{"formula": "D022 VAl3", "sg": "I4/mmm", "xc": "HSE06", "average DOS within approximately ±0.2 eV of the Fermi level [states/eV per atom]": 0.137}
{"formula": "ordered Sr0.5Ca0.5HfN2", "sg": "P4mm", "case": "biaxially strained by +0.8% in the (001) plane", "xc": "r2SCAN+D3(BJ)", "minimum optical phonon frequency ω_min at the Γ point (imaginary modes negative) [1/cm]": -66.52, "average high-frequency dielectric constant": 6.026, "directionally averaged long-wavelength refractive index": 2.455, "optical anisotropy Δn (n_e − n_o)": 0.039}
{"formula": "Cu2GeO3", "sg": "Imm2", "xc": "r2SCAN + spin-orbit coupling", "remark": "The undoped crystal's own electrons and holes change the coefficient by 10 μV/K or more up to 10²⁰ per cm³ at 300 K, up to 10²¹ at 600 K and up to 10²¹ at 900 K, and the second set's often at heavier doping and lower temperature too. Those values, of which some even have their sign reversed, hang on the gap, and on giving electrons and holes the same relaxation time. r2SCAN can close a real gap. HSE06 gives these bands a gap of 1.30 eV", "intrinsic Seebeck coefficient along the a axis at 300 K [μV/K]": -77, "intrinsic Seebeck coefficient along the a axis at 600 K [μV/K]": -74, "intrinsic Seebeck coefficient along the a axis at 900 K [μV/K]": -82, "S_b (undoped, 300 K) [μV/K]": -83, "S_b (undoped, 600 K) [μV/K]": -95, "S_b (undoped, 900 K) [μV/K]": -106}
{"formula": "Rb(NH3)2Te", "sg": "C2/c", "xc": "HSE06", "theoretical band gap [eV]": 0.00}
{"formula": "AlMoO(PO4)2", "sg": "P4/ncc", "xc": "r2SCAN+U", "AFM–PM transition temperature T_N [K]": 2.3, "mean-field critical temperature [K]": 4.1, "Weiss temperature θ_W [K]": -3.9, "width of the magnon spectrum [meV]": 2.2, "maximum magnon velocity v_max [km/s]": 1.4, "magnon velocity (minimum) [km/s]": 0.22}
{"formula": "MoTeS/GaSe van der Waals heterostructure", "xc": "r2SCAN+rVV10", "binding energy between the layers [meV/Å^2]": 14.8, "vertical distance between the layers [Å]": 3.34, "interlayer dipole step [eV]": 0.107}
{"formula": "CaZn2", "sg": "Imma", "xc": "r2SCAN", "average DOS within approximately ±0.2 eV of the Fermi level [states/eV per atom]": 0.472, "direction-averaged Drude plasma frequency [eV]": 4.670, "product of resistivity and electron mean free path, averaged over directions [10⁻¹⁶ Ω m²]": 15.31}
{"formula": "tetragonal CuAl2(110) on top of SiC(110) (F-43m)", "xc": "r2SCAN+rVV10", "minimum distance across the interface d_min [Å]": 1.97, "dipole potential step across the interface [eV]": -0.50}
{"formula": "hexagonal Tm(0001) on top of orthorhombic HfGeTe4(010)", "xc": "r2SCAN+rVV10", "remark": "this method failed a lab check: work of separation", "work of separation [J/m2]": 1.93}
{"formula": "HfTiRu", "sg": "Amm2", "xc": "r2SCAN", "g(E_F) [per eV per atom]": 0.70}
{"formula": "Ag(111)/wolframite-type ZnWO4(010) stack", "xc": "r2SCAN+rVV10", "remark": "this method failed a lab check: a work of adhesion's change between two substrates", "work of separation [J/m2]": 0.650, "work of adhesion (limited to the metal's work of cohesion) [J/m2]": 0.650, "Young–Dupré contact angle [degrees]": 118}
{"formula": "(201) phosphonium bromide surface", "sg": "P4/nmm", "xc": "r2SCAN+rVV10", "surface energy per unit area [J/m2]": 0.35}